Calculated properties

RhAsCl2 (P3m1) by r²SCAN+rVV10 -> formation energy -0.81 eV/atom
Sc4IrZn3 (P4/mmm) by DFT-r2SCAN -> plasma frequency 3.49 eV, rms Fermi velocity 3.60 ×10⁵ m/s, resistivity times mean free path 15.4 ×10⁻¹⁶ Ω m², lowest plasma frequency 3.44 eV, highest plasma frequency 3.52 eV, resistivity times mean free path along best axis 14.8 ×10⁻¹⁶ Ω m²
wurtz-stannite copper zinc silicon sulfide, inner-shell 2p3/2 electrons of Cu atoms by DFT-HSE06 -> binding energy from the valence band top 929.58 eV
Mg2Sc6CO (Fm-3m) by DFT-r2SCAN (remark: metallic, and in good metals electrons carry most of the heat) -> bulk over shear modulus 1.62, longitudinal sound speed 7.25 km/s, transverse sound speed 4.22 km/s, mean sound speed 4.68 km/s, Debye temperature 524 K, minimum lattice thermal conductivity 1.2 W/(m K)
Ga3Au5Ca2 (P-4m2) by DFT-r2SCAN -> unscreened plasma energy of free electrons 5.02 eV, least unscreened plasma energy over polarisations 3.35 eV, lowest plasmon 9.71 eV, plasmonic quality −ε1/ε2 at 633 nm 0.50, sunlight absorbed by an opaque piece 33 %, daylight through a 10 nm film 28 %
PbUO8Se2 (Pmc21), N_O, site 4c at 0.35 0.35 0.61 by r²SCAN with HSE06 band edges -> zero phonon line (electron capture at charge 0) 2.13 eV, relaxation energy (electron capture at charge 0) 1.02 eV, mean phonon energy (electron capture at charge 0) 48 meV, lower bound on the Huang Rhys factor (electron capture at charge 0) 21.0, classical barrier to nonradiative capture (electron capture at charge 0) 0.31 eV, emission peak if radiative (electron capture at charge 0) 1.12 eV
Ga3PdIr2 (P4/mmm), iridium-193 Mössbauer spectra by DFT-r2SCAN -> isomer shift against Ir metal (Ir) -0.91 mm/s
Cd2MgF6 (P42/mnm) by r²SCAN shifted to the HSE06 gap -> onset of direct absorption at 1 per μm 6.68 eV, theoretical onset above band gap 0.77 eV, onset of direct absorption at 10 per μm 7.25 eV, direct absorption at 589 nm 0.00 per μm, efficiency of an ideal solar cell 0.5 μm thick by direct absorption 0.0 %
CdCs6Cl8 (Fm-3m) by r²SCAN with spin–orbit coupling -> valence spin splitting 0.00 meV, valence spin splitting coefficient α 0.00 eV Å, conduction spin splitting 0.00 meV, conduction spin splitting coefficient α 0.00 eV Å
Bi3InMo2O12 (C2/c), In on Mo's site, in the growth that favours it most by r²SCAN with HSE06 band edges -> formation energy with Fermi level in mid gap 2.00 eV
A15 PtCr3 (Pm-3n), at 1.5 GPa by DFT-PBEsol -> lowest optical phonon at the zone centre (negative if imaginary) 87.40 cm⁻¹
NaTl3Sb2Te6 (C2/m) by r²SCAN+rVV10 -> states at the Fermi level per eV per atom of its element (Tl 6s) 0.29, states at the Fermi level per eV per atom of its element (Tl 6p) 0.071, states at the Fermi level per eV per atom of its element (Sb 5s) 0.14, states at the Fermi level per eV per atom of its element (Sb 5p) 0.12, states at the Fermi level per eV per atom of its element (Te 5s) 0.009, states at the Fermi level per eV per atom of its element (Te 5p) 0.58
low-temperature WLa2O6, V_La, site 4a at 0.24 0.05 0.17 by r²SCAN with HSE06 band edges (remark: further charges may be stable) -> zero phonon line (electron capture at charge 0) 3.13 eV, relaxation energy (electron capture at charge 0) 1.83 eV, emission peak if radiative (electron capture at charge 0) 1.31 eV, emission width at 300 K (electron capture at charge 0) 0.87 eV
ZnIr4Sr2Ge3 (P-4m2) by DFT-r2SCAN -> electrons per atom (filled shells, Ge 4p) 3.0, band centre from the Fermi level (filled shells, Ge 4p) -3.99 eV
Ce2CsBr7 (Pnma) by r²SCAN+U -> theoretical band gap 1.91 eV
In2Ra3O5Br2 (I4/mmm) by DFT-r2SCAN -> mean Bader charge (Ra) 1.59 e, mean Bader charge (In) 1.86 e, mean Bader charge (O) -1.39 e, mean Bader charge (Br) -0.78 e
IrCa2 (C2/m) by DFT-r2SCAN -> reflectance (450 nm) 43 %, reflectance (550 nm) 42 %, reflectance (633 nm) 46 %, reflectance (650 nm) 46 %
Y3Co2Si4 (C2/m) by DFT-r2SCAN -> field gradient Vzz (Co) 5.38 ×10²¹ V/m², field gradient's asymmetry (Co) 0.81, quadrupole coupling size (Co) 54.6 MHz, highest NQR line (Co) 10.9 MHz
TlF4 (C2/m) by r²SCAN+rVV10 shifted to the HSE06 gap -> refractive index at long wavelengths 1.58, electronic permittivity 2.51, refractive index at 589 nm 1.61, birefringence at long wavelengths 0.139, birefringence at 589 nm 0.145, Abbe number 35
hexagonal La2O3 (P-3m1), vacancy of O next to a vacancy of O by DFT-HSE06 -> transition level above valence band (+3/+2) 3.66 eV, transition level below conduction band (+3/+2) 1.65 eV, transition level above valence band (+2/+1) 3.92 eV, transition level below conduction band (+2/+1) 1.39 eV, transition level above valence band (+1/0) 4.49 eV, transition level below conduction band (+1/0) 0.82 eV
Sc4CSe3 (Cmmm) by r²SCAN+D3(BJ) -> density of states within about 0.2 eV of the Fermi level 0.345 states/eV per atom
PdPt4 (I4/m) by DFT-r2SCAN -> theoretical band gap 0.00 eV
rocksalt scandium nitride, Li_Sc, 1 in 16 by MACE-MPA-0 (machine-learned potential) -> substitution energy 4.64 eV
Sr2Pd6As3 (P-62m) by DFT-r2SCAN -> theoretical band gap 0.00 eV